Simulation summary

CdCN2 (R-3m) by r2SCAN => pressure derivative of the highest mode frequency 9.0 cm-1/GPa, γ_i of the highest-frequency mode 0.40, minimum Grüneisen coefficient of vibrational modes with wavenumbers of at least 50 cm-1 -0.1, volumetric elastic modulus 91 GPa